First-principles data

According to DFT-r2SCAN, Ta2RhSi2 (P4/mbm) has a cell volume of 147.5 Å³ and a number of atoms in the cell of 10.
According to SG4, Nb4ZnC2S (P-6m2) has a cell volume of 109.9 Å³, a number of formula units Z of 1 and a volume per atom of 13.73 Å³.
According to GFN1-xTB (tight binding), Co2Si (P63/mmc) has a cell volume of 65.54 Å³, a number of formula units Z of 2 and a volume per atom of 10.92 Å³.
According to DFT-PBE, Hg6SSe5 (Cm) has a cell volume (Z = 2) of 724.9 Å³.
According to DFT-r2SCAN, Na3Mg2SbO6 (C2/m) has a cell volume (24 atoms) of 263.3 Å³.
According to DFT-r2SCAN, scheelite-type SrMoO4 (I41/a) has a cell volume (24 atoms) of 352.1 Å³.
At the SevenNet-l3i5 (machine-learned potential) level, Cu8S7Se (P3m1) shows a cell volume (16 atoms) of 286.9 Å³ and a volume per atom of 17.93 Å³.
At the DFT-PBEsol level, Zr4Cu (C2/m) shows a cell volume (10 atoms) of 200.3 Å³ and a volume per atom of 20.03 Å³.
At the rVV10 level, seligmannite PbCuAsS3 shows a cell volume (24 atoms) of 564.2 Å³.
At the DFT-PBEsol level, Ta2ZnC (R-3m) shows a cell volume (hexagonal axes, 12 atoms) of 167.8 Å³ and a volume per atom of 13.99 Å³.
According to PET-OMAD-S (machine-learned potential), MgGa2As2 (Cmmm) has a cell volume (10 atoms) of 202.0 Å³ and a volume per atom of 20.20 Å³.
According to DFT-r2SCAN, Re2SiC2 (I4/mmm) has a cell volume (Z = 2) of 107.3 Å³.
At the DFT-PBEsol level, MgHg3Te4 (P-43m) shows a cell volume of 273.9 Å³ and a number of formula units Z of 1.
According to DFT-r2SCAN, alpha-B (R-3m) has a cell volume (hexagonal axes) of 259.9 Å³, a number of atoms in the cell of 36 and a volume per atom of 7.220 Å³.
According to r²SCAN+SOC, Ta4InC2As (P-6m2) has a cell volume (8 atoms) of 119.2 Å³ and a volume per atom of 14.90 Å³.
At the PET-OMAD-S (machine-learned potential) level, ScIn2Al (P4/mmm) shows a cell volume (4 atoms) of 81.11 Å³.
According to PBEsol+D3(BJ), RbKHgTe (I-4m2) has a cell volume (Z = 2) of 260.0 Å³ and a volume per atom of 32.50 Å³.
According to r²SCAN+rVV10, La3NTe (Pnma) has a cell volume (20 atoms) of 536.4 Å³ and a volume per atom of 26.82 Å³.
According to optB86b-vdW, zincblende GaN has a cell volume of 92.80 Å³ and a number of formula units Z of 4.
According to r²SCAN+D3(BJ), Ca2Mg2Au4AlGa (C222) has a cell volume of 413.9 Å³, a number of formula units Z of 2 and a volume per atom of 20.70 Å³.
At the PET-OMat-S (machine-learned potential) level, Sr3Ca3Sn10 (C2) shows a cell volume (32 atoms) of 971.8 Å³ and a volume per atom of 30.37 Å³.
At the DFT-PBEsol level, CdSe (Fm-3m) shows a cell volume of 178.3 Å³ and a number of atoms in the cell of 8.
According to DFT-r2SCAN, Fe2Al (I4/mmm) has a cell volume (6 atoms) of 74.40 Å³.
At the DFT-PBEsol level, Na3InCo2O6 (C2/m) shows a cell volume (Z = 2) of 248.6 Å³.
According to PET-OMAD-S (machine-learned potential), Ti2CdSi (P4/mmm) has a cell volume (4 atoms) of 63.73 Å³.
According to DFT-PBEsol, cubic AlAs has a cell volume (Z = 4) of 183.7 Å³.
At the DFT-r2SCAN level, Pt5Cu (I4/mmm) shows a cell volume of 353.0 Å³ and a number of atoms in the cell of 24.
According to PBE+D3(BJ), AgBiO2 (P4mm) has a cell volume of 60.76 Å³ and a number of formula units Z of 1.
According to DFT-PBE, TaNbP2 (Imm2) has a cell volume (8 atoms) of 127.7 Å³.
At the DFT-r2SCAN level, Sr2RhH5 (I4mm) shows a cell volume (Z = 2) of 220.5 Å³.
At the PET-OMat-S (machine-learned potential) level, FeNi3GaAl3 (P4mm) shows a cell volume of 96.16 Å³ and a number of atoms in the cell of 8.
According to WC, SrAgZnGa (R3m) has a cell volume (hexagonal axes, Z = 3) of 276.0 Å³ and a volume per atom of 23.00 Å³.